We ran r²SCAN on Zr5Pb3S (P63/mcm) and found that its magnetic moment is 0.00 μ_B/atom.
When electrons in CaHI (P4/nmm) is calculated with HSE06 with spin–orbit coupling, the Seebeck coefficient S at T = 600 K and doping concentration 1e+18 cm⁻³ is -550 μV/K, the Seebeck coefficient S at T = 600 K and doping concentration 1e+19 cm⁻³ is -353 μV/K, the Seebeck coefficient S at T = 600 K and doping concentration 1e+20 cm⁻³ is -169 μV/K and the Seebeck coefficient S at T = 600 K and doping concentration 1e+21 cm⁻³ is -61 μV/K.
When alpha-AgO3V is calculated with GW (G₀W₀@r²SCAN), the calculated min. direct gap is 3.51 eV, the Z(VBM) is 0.72, the quasiparticle renormalization factor Z at the CBM is 0.71, the calculated fundamental gap including spin–orbit effects is 3.26 eV and the calculated minimum vertical band gap in the presence of SOC is 3.47 eV.
We ran r²SCAN on GaGe4La2Ni3 (#115) and found that its ρλ figure of merit along the worst transport axis is 40.0 ×10⁻¹⁶ Ω m².
When InLa4Sn3Zn4 (#6) is calculated with r²SCAN, the formation energy per atom is -0.63 eV per atom.
When Be2CdSe3 (#43) is calculated with GW (G₀W₀@HSE06), the calculated bandgap is 3.98 eV.
When Bi2PdSn6 (#189) is calculated with r²SCAN+rVV10, the ρλ figure of merit along the worst transport axis is 19.2 ×10⁻¹⁶ Ω m².
When Cs2PIBr6 (Fm-3m) is calculated with HSE, the calculated bandgap is 0.08 eV.
We ran r²SCAN+U on Mo2O6W (#136) (for T = 600 K) and found that its phonon frequency below which 50% of the heat is carried is 71 cm-1 and its phonon frequency below which 90% of the heat is carried is 199 cm-1.
Measurements on LaO4P (P21/c) find a band gap of 8.7 eV. We ran r²SCAN on LaO4P (#141) and found that its band gap E_g neglecting spin-orbit coupling (r2SCAN) is 5.48 eV.
We ran r²SCAN on Mg3Zr2 (#166) and found that its width of the hyperbolic region is 0.00 eV and its average interband ε₂ between 800 and 2500 nm is 71.
We ran r²SCAN on Au2GaGe (R3m) and found that its density of states at the Fermi energy including spin-orbit interaction is 0.38 per eV per atom.
We ran PET-MAD-S 1.6 (machine-learned potential) on Al6HfTiZn4 (#121) (remark: without LO-TO splitting) and found that its highest Γ-point phonon frequency is 367 cm-1.
We ran r²SCAN on an a-Mg0.6Sc0.4O1.2/GaN stack (remark: a learned potential made the glass) and found that its insulator mass density ρ is 3.260 g/cm3 and its ion-clamped dielectric constant of the insulator is 3.437.
When electrons in O2ScSeY (#11) is calculated with HSE06 with spin–orbit coupling, the peak τ-scaled power factor σS²/τ at 300 K is 7.1 ×10¹⁰ W/(m K² s), the peak τ-scaled power factor σS²/τ at 600 K is 20 ×10¹⁰ W/(m K² s) and the peak τ-scaled power factor σS²/τ at 900 K is 37 ×10¹⁰ W/(m K² s).
When N on O's site in Ca3TeO6 (P21/c) (site 4e at 0.17 0.18 0.45) is calculated with HSE, the E(+/0) - E_VBM is 1.39 eV, the E_CBM - E(+/0) is 4.07 eV, the E(0/−) - E_VBM is 2.50 eV and the E_CBM - E(0/−) is 2.95 eV.
When nitrogen substituting for oxygen (N_O) in monoclinic Al2O9Y4 (Wyckoff site 4e at 0.11, 0.74, 0.54, growth conditions giving the lowest defect formation energy) is calculated with r²SCAN with HSE06 band edges, the defect formation energy ΔH_D,q (q = +3, E_F = E_V) is -2.49 eV, the defect formation energy ΔH_D,q (q = +2, E_F = E_V) is -1.62 eV, the defect formation energy ΔH_D,q (q = 0, E_F = E_V) is 2.34 eV and the defect formation energy ΔH_D,q (q = -1, E_F = E_V) is 4.80 eV.
When an interstitial hydrogen atom (H_i) in Ba3CdO9Ta2 (#164) is calculated with r²SCAN with HSE06 band edges, the E(+/−) - E_VBM is 3.97 eV and the E_CBM - E(+/−) is 1.13 eV.
We ran r²SCAN+rVV10 on C8H5F (#4) and found that its single-crystal elastic constant C11 is 14.0 GPa, its single-crystal elastic constant C12 is 5.8 GPa, its single-crystal elastic constant C13 is 6.7 GPa, its single-crystal elastic constant C22 is 15.6 GPa, its single-crystal elastic constant C23 is 10.4 GPa and its single-crystal elastic constant C33 is 22.7 GPa.
We ran DD-RSH-CAM with spin-orbit coupling on Ga2GeN4Zn (#82) and found that its calculated DD-RSH-CAM minimum direct gap minus fundamental gap is 0.00 eV.
When Al2In2Sr (#139) is calculated with r²SCAN, the mean net atomic charge of Sr from Bader analysis is 1.39 e, the mean net atomic charge of In from Bader analysis is -1.16 e and the mean net atomic charge of Al from Bader analysis is 0.46 e.
We ran PET-OMat-S (machine-learned potential) on ZrPb (I41/amd) and found that its average volume per atom is 24.3 Å³/atom.
We ran r²SCAN on Mg5Sr2Zn5 (#47) and found that its shortest Mg–Zn bond length is 2.78 Å, its Mg–Mg nearest-neighbor distance is 2.94 Å and its shortest Sr–Mg bond length is 3.24 Å.
When MoS2Se2W (#164) is calculated with r²SCAN+rVV10, the energy offset between the first and second valence bands is 0.10 eV.
When the (116) surface of CdGeN2 (I-42d) is calculated with r²SCAN+rVV10, the E_surf is 2.05 J m⁻².
We ran GGA-PBEsol on AsISr2 (#166) (+3% [1-100] uniaxial strain) and found that its energy relative to the unstrained structure is 4.625 meV atom⁻¹ and its uniaxial stress (tension positive) is 1.438 GPa.
When Ir(111) on In2O3(0001) (corundum structure) is calculated with r²SCAN+rVV10 (remark: this method failed a lab check: a work of adhesion's change between two substrates), the interface separation energy is 1.23 J m⁻², the interfacial work of adhesion (bounded above by 2γ of the metal) is 1.23 J m⁻² and the Young contact angle θ_Y is 125 °.
We ran r²SCAN on CSc3Si (#63) and found that its shortest Sc–C bond length is 2.28 Å and its shortest Sc–Si bond length is 2.83 Å.
We ran r²SCAN on Al4CuIr3 (#123) and found that its electron-phonon resistivity at 300 K is 12.9 μΩ·cm.
When CuGaSnS4 (I-4) is calculated with HSE, the calculated min. direct gap is 2.12 eV.
When AgGa5Sc6 (#65) is calculated with r²SCAN, the reflectivity (450 nm) is 52 %, the reflectivity (550 nm) is 55 %, the reflectivity (633 nm) is 57 % and the reflectivity (650 nm) is 57 %.
We ran r²SCAN on Ga4Rh2RuSr (#166) and found that its Ru 4d electron count per atom (filled states) is 7.5, its barycentre of the filled part of the Ru 4d band referenced to the Fermi energy is -2.24 eV, its Rh 4d electron count per atom (filled states) is 8.4, its barycentre of the filled part of the Rh 4d band referenced to the Fermi energy is -2.41 eV, its Ga 4s electron count per atom (filled states) is 1.1 and its barycentre of the filled part of the Ga 4s band referenced to the Fermi energy is -6.76 eV.